[r2SCAN meta-GGA] UVSe3 (Pnma): mean phonon frequency = 141 cm-1, Debye temperature of the mean phonon frequency = 271 K, widest phonon gap = 12 cm-1, zero point energy = 26.3 meV/atom, isochoric specific heat at 298 K = 0.227 J/(g K)
[r2SCAN+rVV10] Ba2BiGaO (P21/m): mean phonon frequency (Ba) = 85 cm-1, mean phonon frequency (Ga) = 140 cm-1, mean phonon frequency (Bi) = 69 cm-1, mean phonon frequency (O) = 315 cm-1
[r2SCAN+U] MnO2 (I4/m): mean phonon frequency (Mn) = 342 cm-1, mean phonon frequency (O) = 502 cm-1
[r2SCAN meta-GGA] CrGa4 (Im-3m): mean phonon frequency = 188 cm-1, Debye temperature of the mean phonon frequency = 361 K, widest phonon gap = 59 cm-1, zero point energy = 35.0 meV/atom, isochoric specific heat at 298 K = 0.347 J/(g K)
[r2SCAN meta-GGA] C3O9Rb2Sr2 (I213): mean phonon frequency (Rb) = 85 cm-1, mean phonon frequency (Sr) = 133 cm-1, mean phonon frequency (C) = 1006 cm-1, mean phonon frequency (O) = 472 cm-1
[r2SCAN+rVV10] AuCN (P6mm): mean phonon frequency (Au) = 93 cm-1, mean phonon frequency (C) = 737 cm-1, mean phonon frequency (N) = 623 cm-1
[r2SCAN+U] La4MnO13Si3 (P63): mean phonon frequency (La) = 137 cm-1, mean phonon frequency (Mn) = 165 cm-1, mean phonon frequency (Si) = 591 cm-1, mean phonon frequency (O) = 445 cm-1
[r2SCAN+rVV10] S2Zr (R-3m): mean phonon frequency (Zr) = 153 cm-1, mean phonon frequency (S) = 252 cm-1
[r2SCAN+U] AlCoO3 (R-3): mean phonon frequency (Co) = 359 cm-1, mean phonon frequency (Al) = 425 cm-1, mean phonon frequency (O) = 552 cm-1
[r2SCAN meta-GGA] AuF6Li (R-3): mean phonon frequency (Li) = 306 cm-1, mean phonon frequency (Au) = 197 cm-1, mean phonon frequency (F) = 329 cm-1
[r2SCAN+U] FeK2Li3O4 (P21/c): mean phonon frequency (K) = 136 cm-1, mean phonon frequency (Li) = 436 cm-1, mean phonon frequency (Fe) = 278 cm-1, mean phonon frequency (O) = 368 cm-1
[r2SCAN meta-GGA] Cu3GeO4 (Pmn21): mean phonon frequency = 300 cm-1, Debye temperature of the mean phonon frequency = 575 K, widest phonon gap = 132 cm-1, zero point energy = 55.8 meV/atom, isochoric specific heat at 298 K = 0.495 J/(g K)
[r2SCAN+U+rVV10] O7V3 (Pmmn): mean phonon frequency (V) = 359 cm-1, mean phonon frequency (O) = 457 cm-1
[r2SCAN meta-GGA] Sr3MnN3 (Cmcm): mean phonon frequency (Sr) = 133 cm-1, mean phonon frequency (Mn) = 296 cm-1, mean phonon frequency (N) = 405 cm-1
[r2SCAN+rVV10] As3GaIn2 (I-4m2): mean phonon frequency (In) = 125 cm-1, mean phonon frequency (Ga) = 163 cm-1, mean phonon frequency (As) = 177 cm-1
[r2SCAN meta-GGA] MoN3Y (Cmcm): mean phonon frequency (Y) = 171 cm-1, mean phonon frequency (Mo) = 270 cm-1, mean phonon frequency (N) = 504 cm-1